r2SCAN meta-GGA gives InAl3Ga2N6 (space group Cm) (+3% biaxial strain in the (001) plane) an energy relative to the unstrained cell of 25.77 meV/atom and a mean in-plane stress, positive in tension of 11.42 GPa. r²SCAN+rVV10 gives Nb2MnPd9 (space group P4/mmm) a net magnetic moment of 0.43 μB per atom. r2SCAN meta-GGA predicts that Cs2CaTa6Cl18 (space group R-3) has an electrons per atom (filled shells, Cs 5p) of 6.0, a band centre from the valence band top (filled shells, Cs 5p) of -8.68 eV, an electrons per atom (filled shells, Ta 5d) of 3.5, a band centre from the valence band top (filled shells, Ta 5d) of -3.17 eV, an electrons per atom (filled shells, Cl 3p) of 5.4 and a band centre from the valence band top (filled shells, Cl 3p) of -4.52 eV. r²SCAN+rVV10 predicts that TlAgICl (space group P3m1) has a hole mass (in the ab plane) of 1.2 m_e and a hole mass (along c) of 2.8 m_e. r²SCAN+U gives SrCo2F6 (space group P-31m) (at 300 K) a lattice thermal conductivity within one 100 nm grain (a) of 3.0 W/(m K), a lattice thermal conductivity within one 100 nm grain (b) of 3.0 W/(m K) and a lattice thermal conductivity within one 100 nm grain (c) of 2.5 W/(m K). r2SCAN meta-GGA gives ZrB12 on 3C-SiC(001) an interface energy of 1.60 J/m². r²SCAN+rVV10 gives amorphous Sb19Ge12Se41Te28 (remark: a learned potential made the glass) a harmonic heat capacity (100 K) of 0.190 J/(g K), a harmonic heat capacity (150 K) of 0.217 J/(g K), a harmonic heat capacity (200 K) of 0.230 J/(g K), a harmonic heat capacity (250 K) of 0.237 J/(g K), a harmonic heat capacity (300 K) of 0.240 J/(g K) and a harmonic heat capacity (400 K) of 0.244 J/(g K). r²SCAN with HSE06 band edges predicts that a native hydrogen interstitial (H_i) in LiZn(CO3)(OH) (space group Pmn2_1) (in the growth that favours it most) has a formation energy with Fermi level in mid gap of 1.40 eV. r²SCAN + SOC gives electron transport in Li3PrBi2 (space group P-3m1) (remark: The undoped crystal's own electrons and holes change the coefficient by 10 μV/K or more up to 10²¹ per cm³ at 300 K, up to 10²¹ at 600 K and up to 10²¹ at 900 K, and the second set's often at heavier doping and lower temperature too. Those values hang on the overlap, and on giving electrons and holes the same relaxation time. r2SCAN can close a real gap. In the DFT code and without spin-orbit coupling, HSE06 gives these bands no gap) a Seebeck coefficient at 600 K (doping 1e+18 per cm³) of -21 μV/K, a Seebeck coefficient at 600 K (doping 1e+19 per cm³) of -22 μV/K, a Seebeck coefficient at 600 K (doping 1e+20 per cm³) of -30 μV/K and a Seebeck coefficient at 600 K (doping 1e+21 per cm³) of -56 μV/K. r²SCAN+DMFT at 600 K with a fixed double counting predicts that ZrTaNb4Mn9Sn5 (space group I-4) (double counting: fixed, bands: r2scan, kelvin: 600) has a magnetic ions' share of the states at the poorer edge of the gap by DMFT, taken as 0 if there is no gap or a wide band sets it of 0.00 %. r²SCAN+U+rVV10 gives GdCrBr6 (space group C2) a site moments (Gd) of 6.96 μB and a site moments (Cr) of -2.91 μB. r2SCAN meta-GGA predicts that CaPd2Zn2 (space group I4/mmm) has an electrons per atom (filled shells, Pd 4d) of 9.6, a band centre from the Fermi level (filled shells, Pd 4d) of -3.10 eV, an electrons per atom (filled shells, Zn 3d) of 10 and a band centre from the Fermi level (filled shells, Zn 3d) of -7.31 eV.